Simulation summary

MgNi2AsP (Fmm2) by DFT-LDA → unit cell volume 276.1 Å³, number of atoms in the cell 20
Ca2CoH4 (I4/mmm) by r2SCAN meta-GGA → volume of the conventional unit cell 175.8 Å³, number of atoms in the cell 14
trigonal Ni$_2$Pd$_4$Co$_3$In$_3$ (P3m1) by r2SCAN meta-GGA → unit-cell volume (12 atoms) 177.2 Å³
Cu3Nb2Tc2O12 (Pn-3) by r2SCAN+U → unit cell volume (Z = 2) 419.1 Å³
monoclinic Be$_2$Zn$_2$TeSe$_3$ (C2) by DFT (PBEsol) → unit cell volume 330.8 Å³, number of atoms in the cell 16, volume per atom 20.67 Å³
CaNb2O6 (Pbcn) by PET-OMat (a learned potential that was trained on PBE), at its own relaxed structure and not DFT's → unit cell volume 474.8 Å³, number of formula units Z 4
HgZnSSe (R3m) by PET-MAD-S 1.6 (machine-learned potential) → volume of the unit cell (hexagonal axes) 292.2 Å³, number of formula units Z 3
trigonal Ga$_2$AlAs$_2$Sb (P3m1) by r2SCAN meta-GGA → unit cell volume (Z = 1) 148.8 Å³, volume per atom 24.80 Å³
LaCuGa3 (I4mm) by MACE-MPA-0 (machine-learned potential) → conventional cell volume (Z = 2) 196.0 Å³
hexagonal Ni$_2$P by PET-OMATPES (a learned potential that was trained on r2SCAN), at its own relaxed structure and not DFT's → unit cell volume 97.92 Å³, number of atoms in the cell 9
orthorhombic ScGe$_2$NbO$_6$ (Amm2) by MACE-MPA-0 (machine-learned potential) → volume of the unit cell (20 atoms) 286.2 Å³, volume per atom 14.31 Å³
orthorhombic Y$_4$CuS$_3$ (Cmmm) by r2SCAN meta-GGA → unit cell volume (16 atoms) 347.0 Å³, volume per atom 21.69 Å³
scheelite-type SrZnF$_4$ by r2SCAN meta-GGA → conventional cell volume 344.9 Å³, number of atoms in the cell 24
4H-SiC by DFT-LDA → conventional cell volume 82.01 Å³, number of atoms in the cell 8, volume per atom 10.25 Å³
hexagonal Au$_3$Ag$_3$Sn$_2$ (P$\bar{6}$m2) by r2SCAN meta-GGA → volume of the unit cell 151.7 Å³, number of formula units Z 1, volume per atom 18.96 Å³
orthorhombic W$_2$MoSi$_6$ (C222) by r2SCAN meta-GGA → unit cell volume 241.0 Å³, number of formula units Z 2